DFT results

formula & space group & case & functional & remark & result \\
\hline
PbCdS$_{2}$ & P3m1, No. 156 & - & r²SCAN & - & calculated E$_{g}$ 1.47 eV \\
anti-CdI2-type Ta$_{2}$C & - & isolated P solute atom & r²SCAN & it replaces C; with a chemical potential of -2.09 eV for the replaced atom & solution energy relative to the elemental solute -0.08 eV \\
Ca$_{4}$GeN$_{4}$ & P$\bar{1}$, No. 2 & - & r2SCAN shifted to the HSE06 gap & - & calculated E$_{onset}$ − E$_{g}$ 0.21 eV; lowest photon energy with direct absorption coefficient α$_{dir}$ ≥ 10 μm⁻¹ 3.32 eV; linear absorption coefficient (direct transitions, 589 nm) 0.00 per μm; maximum theoretical PV efficiency for a 0.5-micrometer-thick absorber (direct absorption only) 7.8 % \\
MnCo$_{3}$Ni & Cm, No. 8 & - & MEAM (force field) & - & mean atomic volume 11.2 Å³ per atom \\
Cs$_{2}$SF$_{6}$ & P$\bar{3}$m1, No. 164 & - & r2SCAN shifted to the HSE06 gap & - & index of refraction at 589 nm for light polarized perpendicular to the c-axis 1.70; refractive index along the c axis at 589 nm 1.69 \\
GeTcO4 & Cmmm & - & r²SCAN & - & net spin moment 0.00 Bohr magnetons per atom \\
RhAl & P4/mmm, No. 123 & - & PBEsol & - & ρ(300 K) 4.3 uOhm cm \\
cubic AlAs(110) on tetragonal AlInAs$_{2}$(100) [zincblende (110)], lattice match 2 & - & - & r2SCAN+rVV10 & not checked against measurements & valence-band offset (AlAs minus AlInAs$_{2}$) -0.48 eV; conduction-band offset (AlAs minus AlInAs$_{2}$) 0.07 eV \\